Computed values

Q: What does r²SCAN with HSE06 band edges give for Pr on Na's site in RbNa2BO3 in Pmmn (in the growth that favours it most) (remark: further charges may be stable)?
A: The formation energy with Fermi level in mid gap is 1.25 eV.

Q: What does r2SCAN meta-GGA give for Mg5Zn2Al in P63/mmc?
A: The plasma frequency is 5.19 eV, the rms Fermi velocity is 8.48 ×10⁵ m/s, the resistivity times mean free path is 16.4 ×10⁻¹⁶ Ω m², the lowest plasma frequency is 4.44 eV, the highest plasma frequency is 5.53 eV and the resistivity times mean free path along best axis is 14.4 ×10⁻¹⁶ Ω m².

Task: estimate the r2SCAN meta-GGA result for NiFeS4 in P21/c.
Answer: formation energy -0.5 eV per atom

Q: What does r²SCAN+rVV10 shifted to the HSE06 gap give for Rb4KH5 in Immm?
A: The refractive index at long wavelengths is 1.61, the electronic permittivity is 2.60, the refractive index at 589 nm is 1.66, the birefringence at long wavelengths is 0.001, the birefringence at 589 nm is 0.001 and the Abbe number is 17.

Q: What does r²SCAN+rVV10 with HSE06 band edges give for ZnF2(110)/TmNiSb(110) (remark: 4f levels left out)?
A: The valence offset (film less substrate) is -5.09 eV and the conduction offset (film less substrate) is 0.677 eV.

Q: What does PBEsol+D4 give for Cs2NaInCl6 in Fm-3m (on the lattice of Cs2AgInCl6)?
A: The lowest optical phonon at the zone centre (negative if imaginary) is 26.28 cm⁻¹.

Task: estimate the r²SCAN+rVV10 result for amorphous Sn65In29W6 oxide (remark: a learned potential made the glass; this method failed its lab check; its conductivities tend to be low).
Answer: Allen-Feldman thermal conductivity at 300 K 0.782 W/(m K) and thermal diffusivity at 300 K 0.318 mm²/s

Q: What does r²SCAN+U+rVV10 and HSE06 give for CrGe2F6 in C2/c?
A: The highest polar longitudinal frequency is 618 cm-1.

Q: What does r2SCAN meta-GGA give for Sc5CBi2Sb in P4/mmm?
A: The states at the Fermi level per eV per atom of its element (Sc 3d) is 1.07, the states at the Fermi level per eV per atom of its element (C 2p) is 0.063, the states at the Fermi level per eV per atom of its element (Bi 6s) is 0.005, the states at the Fermi level per eV per atom of its element (Bi 6p) is 0.067, the states at the Fermi level per eV per atom of its element (Sb 5s) is 0.002 and the states at the Fermi level per eV per atom of its element (Sb 5p) is 0.067.

Q: What does r²SCAN with HSE06 band edges give for antisite S on the Sn sublattice (S(Sn)) in KSnPS4 in P21/c (remark: further charges may be stable)?
A: The transition level above valence band (0/-2) is 1.04 eV and the transition level below conduction band (0/-2) is 1.51 eV.

Q: What does r2SCAN meta-GGA give for Ti4Cr2SiC5 in P63/mmc?
A: The shear modulus is 152 GPa and the Young's modulus is 362 GPa.

Task: estimate the r2SCAN meta-GGA result for MoCr2MnAl2 (100) in P4mm (outermost layer MoCrAl, subsurface CrMnAl and, on the other side, outermost layer CrMnAl, subsurface MoCrAl).
Answer: mean surface energy 2.15 J/m² and mean tensile surface stress averaged over directions 1.5 N/m

Task: estimate the r²SCAN+rVV10 result for americium(II) iodide in P21/c.
Answer: bulk modulus 20 GPa

Task: estimate the HSE06 hybrid DFT result for PbPdPaSe3 in P21/m.
Answer: calculated band gap 1.5 eV

Task: estimate the r²SCAN+rVV10 result for K3SbBr6 in P21/c.
Answer: band centre from the valence band top (filled shells, Br 4p) -1.66 eV

Task: estimate the PET-OMat-S (machine-learned potential) result for neutral antisite Sb on the Cu sublattice (Sb(Cu)) (site 1 of 3) in Ba2Cu4GeSb3 in P-4m2 (30-atom supercell, elemental reference states).
Answer: formation energy 1.4 eV